Calculations on PrAgAl3 (space group I4mm) with PET-OMat-S (machine-learned potential) yield a volume of the conventional unit cell (Z = 2) of 208.4 Å³.

Calculations on Ru11ReO48 (space group P1) with r2SCAN+rVV10 yield a volume of the conventional unit cell (60 atoms) of 864.0 Å³.

With r²SCAN, we obtain for La3IrSi2 (space group Pnma) a volume of the conventional unit cell of 627.8 Å³ and a number of atoms in the cell of 24.

Calculations on CaLaCu2Si2 (space group P-3m1) with r²SCAN yield a volume of the conventional unit cell of 124.4 Å³ and a number of atoms in the cell of 6.

Calculations on Ca3MoO6 (space group R-3) with r²SCAN yield a volume of the conventional unit cell (hexagonal axes) of 827.4 Å³ and a number of atoms in the cell of 60.

Calculations on YZrSb (space group I4/mmm) with r²SCAN yield a volume of the conventional unit cell (12 atoms) of 305.0 Å³ and a volume per atom of 25.42 Å³.

With GFN1-xTB (tight binding), we obtain for B6N5Sb (space group Cm) a volume of the conventional unit cell (24 atoms) of 188.1 Å³.

With GGA-PBEsol, we obtain for wurtzite BeO (space group P6_3mc) a volume of the conventional unit cell (Z = 2) of 27.56 Å³ and a volume per atom of 6.889 Å³.

Calculations on PdIn (space group P2_13) with r²SCAN yield a volume of the conventional unit cell (Z = 4) of 142.9 Å³.

With r2SCAN+rVV10, we obtain for KCu2Au3 (space group P6/mmm) a volume of the conventional unit cell of 112.4 Å³ and a number of atoms in the cell of 6.

Calculations on Na2LiTlCl4 (space group Cmcm) with r2SCAN+rVV10 yield a volume of the conventional unit cell (Z = 4) of 752.6 Å³.

Calculations on Lu2Sc2GaAl3O12 (space group P-1) with HSE06 yield a volume of the conventional unit cell of 196.0 Å³ and a number of atoms in the cell of 20.

With GGA-PBE, we obtain for In4GaN5 (space group R-3m) a volume of the conventional unit cell (hexagonal axes) of 372.3 Å³ and a number of atoms in the cell of 30.

With GGA-PBEsol, we obtain for CuAl3 (space group R-3m) a volume of the conventional unit cell (hexagonal axes, 12 atoms) of 177.7 Å³.

Calculations on In2PAs (space group P3m1) with MACE-MPA-0 (machine-learned potential) yield a volume of the conventional unit cell of 112.3 Å³, a number of atoms in the cell of 4 and a volume per atom of 28.08 Å³.

With GGA-PBEsol, we obtain for Al2C (space group P-3m1) a volume of the conventional unit cell of 84.72 Å³, a number of atoms in the cell of 6 and a volume per atom of 14.12 Å³.

Calculations on Si4Ge3C (space group P3m1) with LDA yield a volume of the conventional unit cell (8 atoms) of 143.0 Å³.

Calculations on SrRuCuGe2 (space group I-4m2) with r²SCAN yield a volume of the conventional unit cell (10 atoms) of 190.1 Å³.

With rev-vdW-DF2, we obtain for RbCu3OSe (space group P3m1) a volume of the conventional unit cell of 137.3 Å³ and a number of formula units Z of 1.

With LDA, we obtain for MgMoO4 (space group C2/c) a volume of the conventional unit cell (24 atoms) of 261.3 Å³.

With r2SCAN+rVV10, we obtain for Mg3Zn2HgS6 (space group P3m1) a volume of the conventional unit cell of 263.0 Å³, a number of formula units Z of 1 and a volume per atom of 21.92 Å³.

Calculations on SiMnSe4 (space group C2/m) with r2SCAN+rVV10 yield a volume of the conventional unit cell of 257.2 Å³ and a number of atoms in the cell of 12.

Calculations on C15 ThMg2 with GGA-PBEsol yield a volume of the conventional unit cell (24 atoms) of 605.7 Å³.

With r²SCAN, we obtain for DyZn5Al3 (space group I4/mmm) a volume of the conventional unit cell (Z = 8) of 1180 Å³.

With r²SCAN, we obtain for Na2Mn(SO4)F2 (space group P21/m) a volume of the conventional unit cell of 270.2 Å³, a number of atoms in the cell of 20 and a volume per atom of 13.51 Å³.

With r²SCAN, we obtain for SiSn (space group P-3m1) a volume of the conventional unit cell of 217.0 Å³ and a number of atoms in the cell of 8.

With LDA, we obtain for Cs2RbPb3I9 (space group P-3m1) a volume of the conventional unit cell of 693.1 Å³ and a number of atoms in the cell of 15.

With r²SCAN, we obtain for Ag7Zn3Ga2 (space group Fmmm) a volume of the conventional unit cell of 780.5 Å³ and a number of formula units Z of 4.

Calculations on Na6CSe (space group P-6m2) with PET-OMat-S (machine-learned potential) yield a volume of the conventional unit cell (8 atoms) of 186.3 Å³.

With GGA-PBEsol, we obtain for ScAlN2 (space group C2/m) a volume of the conventional unit cell of 157.1 Å³ and a number of formula units Z of 4.

With GGA-PBEsol, we obtain for PbSn2Mg2Te5 (space group I4mm) a volume of the conventional unit cell of 595.5 Å³, a number of atoms in the cell of 20 and a volume per atom of 29.77 Å³.

Calculations on Mg4CdSe5 (space group P3m1) with r2SCAN+rVV10 yield a volume of the conventional unit cell (20 atoms) of 529.4 Å³.